MgNb2O6 (C2/m) was studied in DFT (PBEsol), where its bulk modulus K equals 112 GPa.
AgTeSe (I4mm) was studied in hybrid DFT (HSE06), where its calculated band gap including spin-orbit coupling equals 0.00 eV.
Within DFT (r2SCAN), Pt6TlSn (P4/mmm) is found to have a σ_abs/V for a small spherical nanoparticle in water at λ = 400–700 nm of 10 μm²/μm³ and a σ_abs/V for a small spherical nanoparticle in water at λ = 700–1350 nm of 2.1 μm²/μm³.
Within r2SCAN + spin-orbit coupling, RbAuI3 (C2/m) (remark: The undoped crystal's own electrons and holes change the coefficient by 10 μV/K or more up to 10¹⁹ per cm³ at 600 K and up to 10²⁰ at 900 K, and the second set's often at heavier doping and lower temperature too. Those values, of which some even have their sign reversed, hang on the gap, and on giving electrons and holes the same relaxation time. r2SCAN usually makes a gap too narrow. HSE06 gives these bands a gap of 0.79 eV) is found to have an undoped σ/τ along the least conducting axis at room temperature of 1.2e-05 ×10¹⁸ per Ω m s, an undoped σ/τ along the least conducting axis at 600 K of 0.0052 ×10¹⁸ per Ω m s and an undoped σ/τ along the least conducting axis at 900 K of 0.046 ×10¹⁸ per Ω m s.
Cd4ZnSe2Te3 (Imm2) was studied in DFT (r2SCAN), where its directionally averaged hole effective mass (harmonic mean) equals 0.243 mₑ.
Within DFT (r2SCAN), MnRuRhSn (F-43m) is found to have a cell volume per atom of 15.2 Å3/atom.
IrPdSi2 (Pmc21) was studied in DFT (r2SCAN), where its NN Ir–Si separation equals 2.40 Å and its NN Pd–Si separation equals 2.44 Å.
BaAg2P4 (Fddd) was studied in MS1 (remark: doubtful: it includes the strain energy of another functional's geometry), where its ΔEf equals -0.31 eV/atom.